First-principles data

1. Cd3Mg3SSe5 [Cm]: MACE-MPA-0 (machine-learned potential) unit cell volume (24 atoms) 673.1 Å³
2. ZrCoNiAl [F-43m]: r²SCAN unit cell volume (16 atoms) 227.4 Å³, volume per atom 14.21 Å³
3. AgNi₄Se₈ [F4̄3m]: DFT-LDA unit cell volume (Z = 4) 996.0 Å³
4. zinc(II) oxide: MACE-MPA-0+D3(BJ) (machine-learned potential) unit cell volume 48.62 Å³, number of atoms in the cell 4
5. InPt₇ [Fm3̄m]: r²SCAN unit cell volume (32 atoms) 503.0 Å³
6. Mg4ZnS4Se [P1]: r²SCAN unit cell volume 226.2 Å³, number of formula units Z 1
7. HgGe₂SnS₄ [Cmmm]: r²SCAN unit cell volume (16 atoms) 340.5 Å³, volume per atom 21.28 Å³
8. Mn3TiN3 [P4/nmm]: r²SCAN unit cell volume (Z = 10) 720.3 Å³
9. digallium tritelluride [I4₁md]: r²SCAN unit cell volume 713.2 Å³, number of atoms in the cell 20
10. Al₂Rb₂As₂O₇ [Imm2]: MACE-MPA-0 (machine-learned potential) unit cell volume (Z = 2) 484.9 Å³
11. GeSi₈ [P2₁/m]: r2SCAN+rVV10 unit cell volume 374.6 Å³, number of atoms in the cell 18, volume per atom 20.81 Å³
12. AuTiHf [P4/nmm]: HSE unit cell volume (6 atoms) 111.7 Å³
13. tetragonal dimagnesium titanate: GGA-PBEsol unit cell volume 301.2 Å³, number of atoms in the cell 28, volume per atom 10.76 Å³
14. ScRuZn2 [Fm-3m]: GGA-PBEsol unit cell volume (16 atoms) 237.3 Å³
15. MgGeP2 [I-42d]: r²SCAN unit cell volume (Z = 4) 352.9 Å³, volume per atom 22.06 Å³
16. Ga₄Ti₃Sc₂ [P2₁/c]: r²SCAN unit cell volume 322.2 Å³, number of formula units Z 2, volume per atom 17.90 Å³